1. S<sub>5</sub>SeV<sub>3</sub> (P3m1): rev-vdW-DF2 cell volume V (Z = 1) 155.7 Å³
2. Mn<sub>2</sub>O<sub>7</sub>PV (Cm): PBE+U conventional cell volume (Z = 2) 276.1 Å³, volume per atom 12.55 Å³